First-principles data

DFT-r2SCAN predicts that Sr2As2O2TeSe2 in C2/m has a cell volume (Z = 2) of 430.3 Å³.
DFT-r2SCAN predicts that AgSrSBr in P4/nmm has a unit cell volume (Z = 2) of 207.0 Å³.
DFT (LDA) predicts that GaYI4 in C2/m has a unit cell volume (Z = 2) of 443.9 Å³.
DFT-PBEsol gives ZnCd5 in P-6m2 a cell volume of 118.9 Å³ and a number of formula units Z of 1.
DFT-r2SCAN predicts that In2Te in P-3m1 has a unit cell volume (Z = 1) of 93.65 Å³ and a volume per atom of 31.22 Å³.
DFT-PBEsol predicts that ZnCd4Te5 in R3m has a unit cell volume (hexagonal axes) of 986.8 Å³, a number of atoms in the cell of 30 and a volume per atom of 32.89 Å³.
optPBE-vdW predicts that W3Pb in Pm-3n has a cell volume V of 142.1 Å³, a number of formula units Z of 2 and a volume per atom of 17.77 Å³.
DFT-r2SCAN gives NaCa2ReN4 in Pmn21 a volume of the unit cell (Z = 2) of 261.1 Å³.
DFT-r2SCAN predicts that Cu3Pt2Ir3 in P-6m2 has a conventional cell volume of 109.2 Å³, a number of formula units Z of 1 and a volume per atom of 13.65 Å³.
DFT-PBEsol gives Al2In6P3As5 in R3m a cell volume (hexagonal axes, 48 atoms) of 1237 Å³.
r2SCANh predicts that Mo17NiN36 in R3m has a conventional cell volume (hexagonal axes) of 1511 Å³, a number of formula units Z of 3 and a volume per atom of 9.330 Å³.
DFT-PBEsol predicts that TiZrSrBaO6 in F-43m has a unit cell volume of 529.0 Å³ and a number of formula units Z of 4.
DFT-r2SCAN gives Ca5Si2N6 in C2/c a unit cell volume of 737.4 Å³, a number of formula units Z of 4 and a volume per atom of 14.18 Å³.
DFT-r2SCAN gives RuRhS4 in P21/c a cell volume of 183.0 Å³ and a number of formula units Z of 2.
DFT-PBE predicts that HfMo5N6 in P-31m has a volume of the unit cell (12 atoms) of 124.5 Å³.
optPBE-vdW predicts that CdAs2 in I4122 has a unit cell volume of 320.0 Å³ and a number of formula units Z of 4.